Computed values

MgZnO2 (R-3m) was studied in DFT (PBEsol), where its cell volume V (hexagonal axes, 12 atoms) equals 114.5 Å³. Within DFT (PBEsol), Ba6Zn2HgIn3 (Immm) is found to have a cell volume of 832.9 Å³ and a number of formula units Z of 2. Rb4RhO5 (I4) was studied in r2SCAN meta-GGA, where its volume of the unit cell (Z = 2) equals 395.2 Å³ and its volume per atom equals 19.76 Å³. Within optB88-vdW, ScGaSb2 (P3m1) is found to have a unit cell volume (4 atoms) of 131.7 Å³. Si3Ge2C (Pm) was studied in PET-OMat-S (machine-learned potential), where its volume of the conventional unit cell equals 209.9 Å³ and its number of formula units Z equals 2. Mo4S2Te3Se3 (Pm) was studied in r2SCAN+rVV10+SOC, where its unit cell volume equals 260.8 Å³ and its number of formula units Z equals 1. Ga5N2As3 (Imm2) was studied in r2SCAN meta-GGA, where its volume of the conventional unit cell equals 349.2 Å³ and its number of atoms in the cell equals 20. Within SevenNet-l3i5 (machine-learned potential), GaAl3N4 (P-43m) is found to have a volume of the unit cell of 87.15 Å³ and a number of formula units Z of 1. MgCdIn4Se8 (F-43m) was studied in PET-OMAD-S (machine-learned potential), where its cell volume V (56 atoms) equals 1456 Å³ and its volume per atom equals 26.00 Å³. BaCuP (P63/mmc) was studied in DFT (PBE), where its volume of the conventional unit cell equals 143.1 Å³ and its number of formula units Z equals 2. Within r2SCAN+U+rVV10, CdMnSnCl6 (P-31c) is found to have a unit cell volume of 460.4 Å³ and a number of formula units Z of 2. Within r2SCAN meta-GGA, NaSr2MgRe2O9 (P4/mmm) is found to have a unit-cell volume (Z = 1) of 181.6 Å³. Within r2SCAN meta-GGA, Zr2Sb (I4/mmm) is found to have a unit cell volume of 272.3 Å³, a number of formula units Z of 4 and a volume per atom of 22.69 Å³. Zr3Co2Ga4 (C2/m) was studied in MACE-MPA-0 (machine-learned potential), where its volume of the unit cell equals 304.4 Å³ and its number of atoms in the cell equals 18. Within rev-vdW-DF2, ZrWO5 (Pm) is found to have a unit cell volume of 95.02 Å³ and a number of atoms in the cell of 7. Sr20O8(AsO3)5(AsO4)3 (P1) was studied in HSEsol, where its conventional cell volume equals 1058 Å³ and its number of atoms in the cell equals 63. YTlSeTe (P-6m2) was studied in PET-OMat-S (machine-learned potential), where its volume of the unit cell (Z = 2) equals 258.3 Å³. Within r2SCAN meta-GGA, Cs5H3F2 (C2/m) is found to have a unit-cell volume of 596.1 Å³, a number of formula units Z of 2 and a volume per atom of 29.81 Å³. copper(II) chromate (P-1) was studied in r2SCAN+U, where its conventional cell volume (12 atoms) equals 149.8 Å³. Within PET-OMat-S (machine-learned potential), NaYbO2 (R-3m) is found to have a cell volume V (hexagonal axes) of 161.6 Å³ and a number of atoms in the cell of 12. KCuCdS2 (I-4m2) was studied in r2SCAN meta-GGA, where its unit cell volume equals 223.1 Å³, its number of formula units Z equals 2 and its volume per atom equals 22.31 Å³. Fe2CoNi (Cmcm) was studied in EAM (force field) (remark: doubtful: it relaxed to a cell whose proportions differ from the given one's by over 8%), where its unit-cell volume equals 183.2 Å³ and its number of formula units Z equals 4. Within DFT (PBEsol), Rb2MgI3Cl (Immm) is found to have a cell volume (14 atoms) of 527.0 Å³ and a volume per atom of 37.64 Å³. Mg4P2Se (P4/mmm) was studied in DFT (PBEsol), where its unit cell volume equals 148.2 Å³, its number of atoms in the cell equals 7 and its volume per atom equals 21.18 Å³.